Calculated properties

Compound; Space group; Theory; Result
Ga3AsSb2; Cm; GGA-PBEsol; unit cell volume (12 atoms) 255.7 Å³
Hg2CoPt3Se6; No. 164; r²SCAN; "volume of the conventional unit cell 248.0 Å³; number of formula units Z 1; volume per atom 20.67 Å³"
RbTlO(CO3); No. 174; r²SCAN; conventional cell volume (7 atoms) 106.3 Å³
PbSi5; No. 156; LDA; "conventional cell volume (Z = 1) 131.7 Å³; volume per atom 21.95 Å³"
MoIrPt; No. 107; r²SCAN; "volume of the unit cell 89.62 Å³; number of formula units Z 2; volume per atom 14.94 Å³"
ordered CdSe0.5Te0.5; No. 156; Stillinger-Weber (force field); unit-cell volume (4 atoms) 122.9 Å³
Cu2BeGeSe4; No. 82; r²SCAN; unit-cell volume (Z = 2) 324.0 Å³
Au2AgAl; No. 65; GGA-PBEsol; "conventional cell volume 131.5 Å³; number of formula units Z 2"
CaZn2N2; P-3m1; PBE+D3; "cell volume 60.90 Å³; number of atoms in the cell 5"
BiInTe3; No. 8; LDA; conventional cell volume (10 atoms) 314.2 Å³
Mg2HfZn6; No. 191; SevenNet-l3i5 (machine-learned potential); "volume of the conventional unit cell 153.1 Å³; number of formula units Z 1"
W2CoNi; No. 47; PET-OMat-S (machine-learned potential); cell volume (4 atoms) 53.07 Å³
AuAg2In; No. 156; PET-OMat-S (machine-learned potential); unit cell volume (4 atoms) 78.55 Å³
Ba2Nb2O7; No. 36; HSE; "volume of the conventional unit cell 665.7 Å³; number of atoms in the cell 44"
orthorhombic CaCl2; Pnnm; PET-OMAD-S (machine-learned potential); conventional cell volume (6 atoms) 166.3 Å³
Be4CdS5; No. 119; PET-OMAD-S (machine-learned potential); unit cell volume (Z = 2) 318.9 Å³
LaScPtSi2; I-4m2; r²SCAN; "unit-cell volume 197.5 Å³; number of formula units Z 2"
Nb3AlC2; No. 194; GGA-PBEsol; "volume of the conventional unit cell 158.4 Å³; number of atoms in the cell 12"
Zr6FeAl2; No. 189; GGA-PBEsol; "unit-cell volume (9 atoms) 175.5 Å³; volume per atom 19.50 Å³"
CeAgSb2; No. 129; PET-OMat-S (machine-learned potential); cell volume V (Z = 2) 204.3 Å³
SrPtAg4; P-6m2; GGA-PBEsol; "volume of the conventional unit cell 120.5 Å³; number of atoms in the cell 6; volume per atom 20.09 Å³"
Ba2EuCu6Al3; No. 12; GGA-PBEsol; "unit cell volume (Z = 2) 509.7 Å³; volume per atom 21.24 Å³"
CaNbO3; No. 2; r²SCAN; "volume of the conventional unit cell 130.4 Å³; number of formula units Z 2; volume per atom 13.04 Å³"
Ti3Fe2; P4/mmm; r²SCAN; "cell volume (Z = 2) 135.3 Å³; volume per atom 13.53 Å³"